DFT results

* Y$_{8}$Ge$_{3}$SbTe$_{4}$ in R$\bar{3}$m: r²SCAN+rVV10 band centre from the Fermi level (filled shells, Sb 5s) -9.76 eV, electrons per atom (filled shells, Sb 5p) 3.9, band centre from the Fermi level (filled shells, Sb 5p) -2.75 eV, electrons per atom (filled shells, Te 5s) 1.7, band centre from the Fermi level (filled shells, Te 5s) -12.16 eV, electrons per atom (filled shells, Te 5p) 4.6
* triclinic CaGe$_{2}$O$_{5}$, N$_{O}$, atomic position 2i: 0.38, 0.23, 0.07: HSE06 transition level above valence band (+3/+2) 0.78 eV, transition level below conduction band (+3/+2) 3.85 eV, transition level above valence band (0/-1) 1.98 eV, transition level below conduction band (0/-1) 2.64 eV
* Pd$_{2}$ZnAl$_{3}$ intermetallic in P4/mmm: r2SCAN electrons per atom (filled shells, Pd 4d) 9.4, band centre from the Fermi level (filled shells, Pd 4d) -4.36 eV, electrons per atom (filled shells, Zn 3d) 9.9, band centre from the Fermi level (filled shells, Zn 3d) -8.34 eV, electrons per atom (filled shells, Al 3p) 2.4, band centre from the Fermi level (filled shells, Al 3p) -4.53 eV
* barium lutetium tantalate in Fm$\bar{3}$m, La$_{Ba}$, site fraction 1/8: r2SCAN (remark: doubtful) substitution energy 1.13 eV